1. Y4SiSeS2 (No. 10): r²SCAN ρλ product along the least favorable axis 23.5 ×10⁻¹⁶ Ω m²
2. ThP7 (No. 19): r²SCAN ρλ product along the least favorable axis 247 ×10⁻¹⁶ Ω m²
3. Y2Co5Si4 (No. 69): r²SCAN ρλ product along the least favorable axis 27.2 ×10⁻¹⁶ Ω m²
4. ScCo12B6 (No. 166): r²SCAN ρλ product along the least favorable axis 15.8 ×10⁻¹⁶ Ω m², spin polarisation of the current 51 %
5. NiCu (No. 51): r²SCAN ρλ product along the least favorable axis 11.8 ×10⁻¹⁶ Ω m²
6. VRh4Zn3 (No. 166): r²SCAN ρλ product along the least favorable axis 27.0 ×10⁻¹⁶ Ω m²
7. Pd2SnSb (No. 51): r²SCAN ρλ product along the least favorable axis 13.9 ×10⁻¹⁶ Ω m²
8. V4GaC2S (No. 187): r²SCAN ρλ product along the least favorable axis 40.5 ×10⁻¹⁶ Ω m²
9. CoAl2 (No. 123): r²SCAN ρλ product along the least favorable axis 17.3 ×10⁻¹⁶ Ω m²
10. Tl2SbSe3 (No. 12): r²SCAN+rVV10 ρλ product along the least favorable axis 951 ×10⁻¹⁶ Ω m²
11. MgNi6As3P (No. 187): r²SCAN ρλ product along the least favorable axis 17.2 ×10⁻¹⁶ Ω m²
12. FeNi5Rh4 (No. 12): r²SCAN ρλ product along the least favorable axis 11.9 ×10⁻¹⁶ Ω m², spin polarisation of the current 39 %
13. TiCuZnIn (No. 47): r²SCAN ρλ product along the least favorable axis 27.1 ×10⁻¹⁶ Ω m²
14. Bi2MnPd3O8 (P-1): r²SCAN+U ρλ product along the least favorable axis 306 ×10⁻¹⁶ Ω m², spin polarisation of the current 8 %
15. BaPd2AgIn4 (No. 166): r²SCAN ρλ product along the least favorable axis 36.7 ×10⁻¹⁶ Ω m²
16. GdIr2B2 (No. 70): r²SCAN ρλ product along the least favorable axis 24.0 ×10⁻¹⁶ Ω m², spin polarisation of the current 14 %
17. CrFe2AlC (P4/mmm): r²SCAN ρλ product along the least favorable axis 20.5 ×10⁻¹⁶ Ω m², spin polarisation of the current -16 %
18. Sc2HfCo2 (No. 65): r²SCAN ρλ product along the least favorable axis 83.2 ×10⁻¹⁶ Ω m²
19. Pd6ZnAs (P4/mmm): r²SCAN ρλ product along the least favorable axis 14.1 ×10⁻¹⁶ Ω m²
20. Ca3Cu2Sn3 (No. 12): r²SCAN ρλ product along the least favorable axis 41.8 ×10⁻¹⁶ Ω m²
21. PdCu2Zn (No. 119): r²SCAN ρλ product along the least favorable axis 11.1 ×10⁻¹⁶ Ω m²
22. Sr4Pd3Zn (No. 25): r²SCAN ρλ product along the least favorable axis 40.2 ×10⁻¹⁶ Ω m²
23. LaYPd4Sn2 (No. 187): r²SCAN ρλ product along the least favorable axis 22.8 ×10⁻¹⁶ Ω m²
24. VFeIr6 (No. 123): r²SCAN ρλ product along the least favorable axis 11.7 ×10⁻¹⁶ Ω m²
25. La3PdGa3 (No. 12): r²SCAN ρλ product along the least favorable axis 57.1 ×10⁻¹⁶ Ω m²
26. CaRh2In2 (No. 127): r²SCAN ρλ product along the least favorable axis 19.8 ×10⁻¹⁶ Ω m²
27. Sc6MgSb2 (No. 189): r²SCAN ρλ product along the least favorable axis 51.1 ×10⁻¹⁶ Ω m²
28. Y3Pt2Au (P4/mmm): r²SCAN ρλ product along the least favorable axis 14.1 ×10⁻¹⁶ Ω m²
29. BaGa2Ge2 (P-3m1): r²SCAN ρλ product along the least favorable axis 83.1 ×10⁻¹⁶ Ω m²
30. Th2RuB10 (Pbam): r²SCAN ρλ product along the least favorable axis 30.5 ×10⁻¹⁶ Ω m²
31. B82-Zr2Al (No. 194): r²SCAN ρλ product along the least favorable axis 15.4 ×10⁻¹⁶ Ω m²
32. La6ZnGe (No. 139): r²SCAN ρλ product along the least favorable axis 39.5 ×10⁻¹⁶ Ω m²